Simulation summary

When rhombohedral BaPtAuIn in R3m is calculated with DFT-r2SCAN, the formation energy is -0.72 eV/atom.